Calculated properties

| formula | symmetry | method | remark | result |
|---|---|---|---|---|
| Ti₆Co₈Be₁₅ intermetallic | Fm3̄m, no. 225 | DFT-r2SCAN | - | unit cell volume 1203 Å³; number of atoms in the cell 116 |
| manganese iron mercury germanide (Mn₂Fe₄HgGe) | R3̄m, no. 166 | DFT (LDA) | not the ground state; doubtful | unit cell volume (hexagonal axes) 276.4 Å³; number of formula units Z 3; volume per atom 11.52 Å³ |
| ilmenite-type lithium tantalate | R3̄, no. 148 | DFT-r2SCAN | - | unit cell volume (hexagonal axes) 335.7 Å³; number of atoms in the cell 30; volume per atom 11.19 Å³ |
| Ru | Fm-3m | DFT-PBE | - | unit cell volume 55.57 Å³; number of atoms in the cell 4 |
| AcP (actinium phosphide) | Fm3̄m, no. 225 | r2SCAN+rVV10 | - | unit cell volume 249.0 Å³; number of atoms in the cell 8 |
| Zr₂ZnAl₃ intermetallic | R3̄m, no. 166 | DFT-PBEsol | - | unit cell volume (hexagonal axes, 18 atoms) 305.5 Å³ |
| ordered Mg₀.₂₅Cd₀.₅Zn₀.₂₅S₀.₂₅Te₀.₇₅ | Amm2, no. 38 | PET-OMat-S (machine-learned potential) | - | unit cell volume 503.5 Å³; number of atoms in the cell 16 |
| MoSeS (molybdenum sulfide selenide) | P6̄m2, no. 187 | DFT-r2SCAN | - | unit cell volume 121.7 Å³; number of atoms in the cell 6; volume per atom 20.29 Å³ |
| barium magnesium zinc oxide (BaMgZnO₃) | Cmcm, no. 63 | DFT-r2SCAN | - | unit cell volume (24 atoms) 320.6 Å³; volume per atom 13.36 Å³ |
| ordered Mg₀.₅Cd₀.₅Se | P4̄m2, no. 115 | DFT-r2SCAN | - | unit cell volume 220.3 Å³; number of atoms in the cell 8 |
| lead cadmium oxide (Pb₃Cd₂O₈) | P6₃mc, no. 186 | DFT-r2SCAN | - | unit cell volume 386.4 Å³; number of atoms in the cell 26 |
| SiPBr | Ima2 | DFT (LDA) | doubtful: it relaxed to a cell whose proportions differ from the given one's by over 8% | unit cell volume 293.5 Å³; number of formula units Z 4 |
| strontium lead tin oxide (SrPbSn₂O₆) | P4/mmm, no. 123 | SevenNet-l3i5 (machine-learned potential) | - | unit cell volume (10 atoms) 139.9 Å³ |
| Mg₃ZrRh₄ intermetallic | P4/mmm, no. 123 | MACE-MPA-0 (machine-learned potential) | - | unit cell volume 126.3 Å³; number of atoms in the cell 8 |
| cesium yttrium tin chloride (CsYSnCl₆) | P312, no. 149 | DFT-PBEsol | - | unit cell volume (Z = 1) 330.0 Å³ |
| B-vanadium pentoxide | - | DFT (LDA) | - | unit cell volume (Z = 4) 274.0 Å³ |
| hafnium ruthenium iron germanide (HfRuFeGe) | F4̄3m, no. 216 | SevenNet-0 (machine-learned potential) | - | unit cell volume 230.9 Å³; number of atoms in the cell 16; volume per atom 14.43 Å³ |
| TeSeO4 | Cmc21 | r2SCAN+rVV10 | - | unit cell volume 367.9 Å³; number of formula units Z 4 |
| barium strontium hafnium oxide (BaSrHf₂O₆) | Fm3̄m, no. 225 | DFT (LDA) | - | unit cell volume 542.0 Å³; number of formula units Z 4 |
| Ir₃Pd₅ intermetallic | C2/c, no. 15 | PET-MAD-S 1.6 (machine-learned potential) | - | unit cell volume 466.9 Å³; number of formula units Z 4; volume per atom 14.59 Å³ |
| Hf3TaSn2B6 | P3m1 | DFT-r2SCAN | - | unit cell volume 154.6 Å³; number of formula units Z 1 |
| AlBN₂ | P3m1, no. 156 | SevenNet-l3i5 (machine-learned potential) | - | unit cell volume 33.39 Å³; number of atoms in the cell 4; volume per atom 8.347 Å³ |
| LaLuScAu3 | I4/mmm | DFT-PBEsol | - | unit cell volume (Z = 4) 519.3 Å³ |
| HfTiZrS₃Se₃ | R3, no. 146 | r2SCAN+D3(BJ) | - | unit cell volume (hexagonal axes) 613.9 Å³; number of atoms in the cell 27 |
| potassium silver gallium fluoride (K₂AgGaF₆) | Fm3̄m, no. 225 | DFT-r2SCAN | - | unit cell volume (40 atoms) 616.0 Å³ |
| 3R-Lu₂CCl₂ | - | optB88-vdW | - | unit cell volume (hexagonal axes, Z = 3) 299.3 Å³; volume per atom 19.95 Å³ |
| ordered Hf₀.₂₅Ti₀.₇₅SO | Cmmm, no. 65 | DFT-PBE | - | unit cell volume 362.0 Å³; number of atoms in the cell 24; volume per atom 15.08 Å³ |
| ordered AgSn₀.₅Si₁.₅As₃ | P1, no. 1 | PET-MAD-S 1.6 (machine-learned potential) | - | unit cell volume (12 atoms) 284.0 Å³ |
| Cu₂In₂S₃Te | C2, no. 5 | DFT-HSE06 | - | unit cell volume 378.4 Å³; number of formula units Z 2 |
| barium cadmium iodide (BaCd₂I₆) | Cmmm, no. 65 | r2SCAN+rVV10 | - | unit cell volume 792.7 Å³; number of formula units Z 2 |
| BeTa3Ga | Cmmm | PET-OMat-S (machine-learned potential) | - | unit cell volume 310.5 Å³; number of atoms in the cell 20 |
| InGa₂SbAs₂ | P3m1, no. 156 | PET-OMAD-S (machine-learned potential) | - | unit cell volume (6 atoms) 159.1 Å³; volume per atom 26.51 Å³ |